Simulation summary

PdAg [R-3m], (0001) surface, sites: 1
functional: RPA, on RPBE's structures
ΔE_ads of OH at the RPA level: 0.63 eV